First-principles data

1. Zr2Hf3Sc (P-62m): optB88-vdW mean density of states in a window of roughly ±0.2 eV centred on E_F 0.694 states/eV per atom
2. SiP4H8 (P2_1/c): r2SCAN+rVV10 modulus of rigidity (G) 4.1 GPa, modulus of elasticity 10.4 GPa, Poisson's ratio 0.26, crystallographic density D_x 1.41 g cm⁻³, K 7.2 GPa, A_U 0.49